First-principles data

A magnesium dopant on a scandium site in wolframite-type scandium niobate [P2/c, monoclinic] was studied in r2SCAN with HSE06 band edges (remark: further charges may be stable), where its full width at half maximum of the emission band at 300 K for electron capture at charge 0 equals 0.70 eV.

An oxygen dopant on an antimony site in Ga2SbP [I-42d, tetragonal] was studied in r2SCAN with HSE06 band edges (remark: further charges may be stable), where its full width at half maximum of the emission band at 300 K for electron capture at charge +1 equals 0.27 eV.

Within r2SCAN with HSE06 band edges, a nitrogen-on-aluminum antisite defect in GaAl3N4 [Cm, monoclinic] (site 2a at 0.5 0 0.5) (remark: further charges may be stable) is found to have a full width at half maximum of the emission band at 300 K for electron capture at charge +1 of 0.59 eV.

Li on Ca's site in CaSi(BO3)2 [R-3] was studied in r2SCAN with HSE06 band edges (remark: further charges may be stable), where its full width at half maximum of the emission band at 300 K for electron capture at charge 0 equals 0.94 eV.

Within r2SCAN with HSE06 band edges, interstitial Be in CdBe2Se3 [Fdd2] is found to have an emission bandwidth at 300 K for hole capture by a center of charge +1 of 0.56 eV.

Within r2SCAN with HSE06 band edges, a nitrogen-on-oxygen antisite defect in Hf3O3N2 [Cm, monoclinic] (site 2a at 0.11 0 0.18) (remark: further charges may be stable) is found to have a full width at half maximum of the emission band at 300 K for electron capture at charge 0 of 0.56 eV.

Within HSE, a niobium dopant on a hafnium site in CdI2-type hafnium disulfide is found to have an emission bandwidth at 300 K for hole capture by a center of charge 0 of 0.33 eV.

Within r2SCAN with HSE06 band edges, a vanadium dopant on a molybdenum site in scheelite-type barium molybdate [I41/a, tetragonal] is found to have a full width at half maximum of the emission band at 300 K for electron capture at charge 0 of 0.63 eV.

A selenium vacancy defect in Y2Hf2O5Se2 [I4/mmm, tetragonal] was studied in r2SCAN with HSE06 band edges (remark: further charges may be stable), where its full width at half maximum of the emission band at 300 K for electron capture at charge +2 equals 0.46 eV.

Within r2SCAN with HSE06 band edges, a cobalt dopant on a magnesium site in LiNbO3-type magnesium titanate [R3c, rhombohedral] (remark: further charges may be stable) is found to have a full width at half maximum of the emission band at 300 K for electron capture at charge +2 of 0.56 eV.

F on O's site in Sr2V2O7 [C2/m] (site 4i at 0.37 0 0.71) was studied in r2SCAN with HSE06 band edges (remark: further charges may be stable), where its emission bandwidth at 300 K for hole capture by a center of charge 0 equals 0.74 eV.

Within r2SCAN with HSE06 band edges, Co on Mg's site in Mg2OSe [Pmmn] (site 2a at 0.25 0.25 0.17) is found to have an emission bandwidth at 300 K for hole capture by a center of charge -1 of 0.40 eV.

Within r2SCAN with HSE06 band edges, a carbon dopant on a nitrogen site in Li5La5Si4N12 [P-4b2, tetragonal] (site 4g at 0.21 0.71 0) is found to have a full width at half maximum of the emission band at 300 K for electron capture at charge 0 of 0.50 eV.

Within r2SCAN+rVV10 with HSE06 band edges, a native selenium interstitial in Janus SnSeS (remark: further charges may be stable) is found to have a full width at half maximum of the emission band at 300 K for electron capture at charge +3 of 0.26 eV.

Within r2SCAN+rVV10 with HSE06 band edges, a technetium vacancy defect in Tc3Se4I [P21/c, monoclinic] (site 4e at 0.04 0.06 0.66) (remark: further charges may be stable) is found to have an emission bandwidth at 300 K for hole capture by a center of charge -1 of 0.17 eV.

Within r2SCAN with HSE06 band edges, a niobium dopant on a hafnium site in Hf2ON2 [P1, triclinic] (site 1a at 0.51 0.0 0.49) is found to have an emission bandwidth at 300 K for hole capture by a center of charge 0 of 0.51 eV.

Within HSE, a tungsten dopant on a silicon site in sinoite (disilicon dinitride oxide) is found to have a full width at half maximum of the emission band at 300 K for electron capture at charge +1 of 0.76 eV.

Within r2SCAN with HSE06 band edges, a lithium dopant on a silicon site in β-silicon carbide (remark: further charges may be stable) is found to have an emission bandwidth at 300 K for hole capture by a center of charge -1 of 0.40 eV.

P on Al's site in zinc-blende AlP [F-43m] was studied in r2SCAN with HSE06 band edges, where its emission bandwidth at 300 K for hole capture by a center of charge +1 equals 0.32 eV.

A germanium dopant on a phosphorus site in In4AsP3 [P-43m, cubic] was studied in HSE, where its full width at half maximum of the emission band at 300 K for electron capture at charge 0 equals 0.28 eV.

A nitrogen dopant on a selenium site in Mg2ZnSe2S [Cmc21, orthorhombic] was studied in r2SCAN with HSE06 band edges (remark: further charges may be stable), where its full width at half maximum of the emission band at 300 K for electron capture at charge 0 equals 0.42 eV.

Cr on Mg's site in Li4Ca2MgSi2N6 [C2/m] was studied in r2SCAN with HSE06 band edges (remark: further charges may be stable), where its full width at half maximum of the emission band at 300 K for electron capture at charge +1 equals 0.67 eV.

An iron dopant on a copper site in KBi2CuS4 [Cmc21, orthorhombic] was studied in r2SCAN with HSE06 band edges (remark: further charges may be stable), where its emission bandwidth at 300 K for hole capture by a center of charge +1 equals 0.34 eV.

An antimony-on-gallium antisite defect in Ga3AlSb4 [P-43m, cubic] was studied in r2SCAN+rVV10 with HSE06 band edges (remark: further charges may be stable), where its full width at half maximum of the emission band at 300 K for electron capture at charge +2 equals 0.16 eV.